| Compound | Space group | Theory | Reflectivity at 450 nm [%] | Reflectivity at 550 nm [%] | Reflectivity at 633 nm [%] | Reflectivity at 650 nm [%] |
|---|---|---|---|---|---|---|
| Ca2 Pd5 Sc1 Zn2 | P4/mbm | r2SCAN | 49 | 55 | 56 | 59 |
| Ga3 Ge2 Ir1 Mg3 | P-62m | r2SCAN | 56 | 55 | 51 | 51 |
| Ag1 Al1 Zn4 | F-43m | r2SCAN | 80 | 80 | 77 | 77 |
| La4 P6 Rh7 | Im-3m | r2SCAN | 35 | 44 | 56 | 56 |